First-principles data

Compound  Space group  Theory  Remark  Result  measured
orthorhombic Ti4InBi  Cmmm  r2SCAN  -  Ti 3d projected DOS at the Fermi level (states/eV per Ti atom) 0.99; In 5s projected DOS at the Fermi level (states/eV per In atom) 0.030; In 5p projected DOS at the Fermi level (states/eV per In atom) 0.20; Bi 6s projected DOS at the Fermi level (states/eV per Bi atom) 0.038; Bi 6p projected DOS at the Fermi level (states/eV per Bi atom) 0.096  -
C17H12BrCl4NO2  P21  r²SCAN+rVV10  -  2p-projected electron count per N site in the occupied bands 3.6; normalized first moment of the occupied N 2p projected density of states about the VBM -3.68 eV; 4p-projected electron count per Br site in the occupied bands 5.0; normalized first moment of the occupied Br 4p projected density of states about the VBM -1.91 eV; 3p-projected electron count per Cl site in the occupied bands 5.1; normalized first moment of the occupied Cl 3p projected density of states about the VBM -3.02 eV  -
monoclinic Zr2Se2S  C2/c  r2SCAN  -  ħω_p 3.18 eV; Fermi-surface rms average of v_F 4.15 ×10⁵ m/s; ρ_0λ product 21.7 ×10⁻¹⁶ Ω m²; smallest principal plasma frequency 2.39 eV; maximum Drude plasma frequency 4.05 eV; electrical resistivity times electron mean free path (ρ·λ) for transport along the best axis 14.8 ×10⁻¹⁶ Ω m²  -
triclinic C10H17N7O2  P-1  r²SCAN+rVV10  -  2p-projected electron count per C site in the occupied bands 2.7; normalized first moment of the occupied C 2p projected density of states about the VBM -6.10 eV; 1s-projected electron count per H site in the occupied bands 0.7; normalized first moment of the occupied H 1s projected density of states about the VBM -5.99 eV; 2p-projected electron count per O site in the occupied bands 4.4; normalized first moment of the occupied O 2p projected density of states about the VBM -3.91 eV  -
rhombohedral SrGeF6 (strontium hexafluorogermanate)  R-3  BLYP  doubtful: it includes the strain energy of another functional's geometry  formation energy -3.1 eV/atom  -
cubic AuZnAl  F-43m  r2SCAN  -  average Bader charge of Au -2.19 e; average Bader charge of Zn 0.41 e; average Bader charge of Al 1.78 e  -
orthorhombic Sr3In3Sn2  Cmcm  r2SCAN  -  5p-projected electron count per Sn site in the occupied bands 3.2; band center ε_5p − E_F of occupied Sn states -2.71 eV  -
orthorhombic Sm2ZrS5  Pnma  r2SCAN  4f levels left out  E_hull 0.0 meV atom⁻¹; ρ_calc 5.43 g/cm3  -
tetragonal BeZnSi2Sb4  I-4  PET-OMat-S (machine-learned potential)  -  incompressibility 55 GPa  -
tetragonal Hf2FeAl  P4/mmm  r2SCAN  -  real part of the dielectric constant at a wavelength of 633 nm 11; imaginary part of the dielectric function at 633 nm 25  -
tetragonal Hf2NiPdCu2In2  P-4m2  r2SCAN  -  shear modulus of elasticity 52.0 GPa; Young modulus 140 GPa; transverse contraction ratio 0.34; ρ_calc 11.3 g/cm3; bulk modulus under hydrostatic loading 148 GPa; Ranganathan–Ostoja-Starzewski anisotropy index 1.9  -
V2W  P-3m1  r2SCAN  -  real part of the dielectric constant at a wavelength of 633 nm 2.2; imaginary part of the dielectric function at 633 nm 25  -
rock-salt strontium selenide  -  HSE06  -  formation energy -2.3 eV/atom  formation enthalpy -385.8 kJ/mol (298 K)
ZnMn2(PO4)2·H2O  P21/c  HSE06  -  largest absolute integrated magnetization in any Mn atomic sphere 4.28 μB  -
rhombohedral arsenic telluride  -  r²SCAN+rVV10  -  formation energy 0.0 eV/atom  As2Te3 (C2/m): formation enthalpy -0.078 eV/atom (298 K)
tetragonal Be(H2PO2)2 (beryllium hypophosphite)  P41212  r²SCAN+rVV10  -  band gap pressure coefficient -84.7 meV/GPa; calculated V(dE_g/dV) 1.88 eV; calculated change in the smallest direct energy gap per unit volumetric strain 1.88 eV; bulk modulus under hydrostatic loading 22.3 GPa  -